Calculated properties

Within r2SCAN + SOC, electrons in C10H14CuIS2 (C2/m) is found to have a thermoelectric power at room temperature and a carrier density of 1e+18 cm⁻³ of -658 μV/K, a thermoelectric power at room temperature and a carrier density of 1e+19 cm⁻³ of -460 μV/K, a thermoelectric power at room temperature and a carrier density of 1e+20 cm⁻³ of -264 μV/K and a thermoelectric power at room temperature and a carrier density of 1e+21 cm⁻³ of -81 μV/K.

Within r2SCAN+rVV10, Sr2ZnSbP (P2_1/m) (at 300 K) is found to have a phonon frequency below which 50% of the heat is carried of 43 cm^-1 and a phonon frequency below which 90% of the heat is carried of 102 cm^-1.

NiF3 (C2/m) was studied in r2SCAN+U+rVV10, where its K0 equals 38 GPa.

Sn-119 Mossbauer data on Y3AgSnS7 (P6_3) was studied in r²SCAN, where its isomeric shift of Sn referred to CaSnO3 or SnO2 equals 1.37 mm/s, its quadrupole splitting (QS) at the Sn site equals 0.30 mm/s, its electric field gradient Vzz at Sn equals -3.65 ×10²¹ V/m² and its η of the EFG at Sn equals 0.00.